DFT results

the rubidium vanadium oxide RbV₄O₁₀ (C2/m, #12) was studied in r2SCAN meta-GGA, where its unit cell volume (Z = 2) equals 411.3 Å³.
TaCoAl (Cmmm) was studied in MACE-MPA-0 (machine-learned potential), where its unit cell volume equals 171.3 Å³, its number of atoms in the cell equals 12 and its volume per atom equals 14.27 Å³.
SnSi₂O₆ (C2, #5) was studied in RPBE, where its unit cell volume equals 267.5 Å³ and its number of atoms in the cell equals 18.
Within r2SCAN meta-GGA, InSc₂TlTe₃Se (R3m, #160) is found to have a unit cell volume (hexagonal axes) of 717.1 Å³, a number of atoms in the cell of 24 and a volume per atom of 29.88 Å³.
Within HSE06 hybrid DFT, high cristobalite (silicon dioxide) is found to have a unit cell volume (24 atoms) of 404.9 Å³.
Within GGA-PBE, the zinc nickel titanium oxide ZnNiTi₂O₆ (R3, #146) is found to have a cell volume V (hexagonal axes) of 313.5 Å³ and a number of atoms in the cell of 30.
Within SevenNet-0+D3(BJ) (machine-learned potential), Al₂AsNO₈ (P222, #16) is found to have a cell volume of 174.3 Å³ and a number of atoms in the cell of 12.
the Ni-Ag compound Ni₃Ag (Pm-3m, #221) was studied in PET-OMat-S (machine-learned potential), where its cell volume V equals 49.64 Å³ and its number of atoms in the cell equals 4.
Within r2SCAN meta-GGA, the Ti-Pt compound Ti₂Pt₃ (C2/m, #12) is found to have a cell volume V of 153.7 Å³ and a number of formula units Z of 2.
the calcium iridium cadmium carbide Ca₂IrCdC (P4/mmm, #123) was studied in SCAN, where its conventional cell volume (5 atoms) equals 101.5 Å³.
Within r2SCAN meta-GGA, Sr4CaS5 (I4/mmm) is found to have a volume of the unit cell (20 atoms) of 535.0 Å³ and a volume per atom of 26.75 Å³.
the lithium indium oxide Li₅InO₄ (C2/m, #12) was studied in DFT-LDA, where its unit cell volume equals 202.1 Å³, its number of atoms in the cell equals 20 and its volume per atom equals 10.10 Å³.
the sodium iron sulfide NaFeS₂ (I-42d, #122) was studied in r2SCAN meta-GGA, where its cell volume V equals 1132 Å³, its number of formula units Z equals 12 and its volume per atom equals 23.58 Å³.
Pr₆Cs₄C₂I₁₃ (I4₁/amd, #141) was studied in r²SCAN+rVV10, where its unit cell volume (100 atoms) equals 4085 Å³.
Within SevenNet-l3i5 (machine-learned potential), In₂ZnSiO₆ (R-3, #148) is found to have a cell volume (hexagonal axes) of 325.2 Å³ and a number of atoms in the cell of 30.
Within r²SCAN+D3(BJ), C₃₄H₂₈N₄ (C2/m, #12) is found to have a unit cell volume of 1277 Å³, a number of formula units Z of 2 and a volume per atom of 9.671 Å³.
Within HSE06 hybrid DFT, Sc2Ti2O7 (Fd-3m) is found to have a volume of the unit cell (88 atoms) of 934.6 Å³.
Within DFT-LDA, B2 ruthenium aluminide (Pm-3m, #221) is found to have a cell volume (2 atoms) of 25.82 Å³.
Within r²SCANh, TlAg16Ga7B8O32 (P1) is found to have a conventional cell volume of 725.1 Å³ and a number of atoms in the cell of 64.
Within r²SCAN+rVV10, orthorhombic distrontium silicide is found to have a unit cell volume (12 atoms) of 394.7 Å³ and a volume per atom of 32.89 Å³.
Within r²SCAN+D4, SbAsO₄ (P2₁/m, #11) is found to have a unit cell volume (12 atoms) of 177.4 Å³.
AlInBeTeSe₃ (P1, #1) was studied in GGA-PBEsol, where its volume of the conventional unit cell equals 176.5 Å³ and its number of atoms in the cell equals 7.
TaGdNaKO₅ (P4/nmm, #129) was studied in r2SCAN meta-GGA, where its unit cell volume equals 263.7 Å³, its number of atoms in the cell equals 18 and its volume per atom equals 14.65 Å³.
the Nb-Ru-Zn compound Nb₄Ru₅Zn (P4/mmm, #123) was studied in r2SCAN meta-GGA, where its unit-cell volume equals 153.4 Å³ and its number of atoms in the cell equals 10.